Simulation summary

Zr2N2Se (P6_3/mmc, no. 194), Se self-interstitial (Se_i), in the growth that favours it most / r2SCAN with HSE06 band edges (remark: further charges may be stable) / formation energy (EF = Eg/2): 6.12 eV
BaYAgTe3 (Cmcm, no. 63), La substituting for Ba (La_Ba), in the growth that favours it most / r2SCAN+rVV10 with HSE06 band edges / formation energy (EF = Eg/2): 0.41 eV
tetragonal double perovskite barium yttrium tantalate, N substituting for O (N_O), site 4e at 0 0 0.26, in the growth that favours it most / r2SCAN with HSE06 band edges / formation energy (EF = Eg/2): 1.39 eV
Li2O (Pnma), C on O's site, in the growth that favours it most / r2SCAN with HSE06 band edges (remark: further charges may be stable) / formation energy (EF = Eg/2): 3.65 eV
8H-ZnS (P63mc), Cl on S's site, site 2b at 1/3 2/3 0.84, in the growth that favours it most / r2SCAN with HSE06 band edges / formation energy (EF = Eg/2): 0.26 eV
tin monoxide (Pmn2_1, no. 31), F substituting for O (F_O), in the growth that favours it most / r2SCAN+rVV10 with HSE06 band edges / formation energy (EF = Eg/2): 0.41 eV
post-titanite CaGe2O5, N substituting for O (N_O), site 4h at 0.16 0.07 0.5, in the growth that favours it most / r2SCAN with HSE06 band edges (remark: further charges may be stable) / formation energy (EF = Eg/2): 2.41 eV
Bi2TeO6 (P2_1/c, no. 14), Sn substituting for Bi (Sn_Bi), in equilibrium with the phases into which the crystal would decompose / r2SCAN with HSE06 band edges / formation energy (EF = Eg/2): 2.43 eV